Simulation summary

CaHf2O6Sr (Fm-3m, no. 225) by DFT-PBEsol => unit cell volume (40 atoms) 541.6 Å³
In2Li3 (R-3m, no. 166) by PET-OMAD-S (machine-learned potential) => cell volume (hexagonal axes, 15 atoms) 276.3 Å³
Hf5Si3N (P63/mcm) by DFT-r2SCAN => volume of the conventional unit cell (Z = 2) 290.7 Å³, volume per atom 16.15 Å³
body-centered tetragonal OZn by DFT (LDA) => cell volume (Z = 4) 95.72 Å³